formula, space group, functional, formation energy from the elements [eV atom⁻¹]
FeCoB, Fmmm, r2SCAN, -0.21
GeSiC2, P3m1, r2SCAN, 0.06
NaCaTmF6, P3, r2SCAN, -4.13
Y2VSbO7, Imma, r²SCAN+U, -3.00
Tl2In3At5, C2/m, r²SCAN+rVV10, -0.43
CoFeRh4S8, F-43m, r2SCAN, -0.61
Cs2RbUSe4, P2/m, r²SCAN+rVV10, -1.46
Ir4GeSi, P4mm, HSE06, -0.17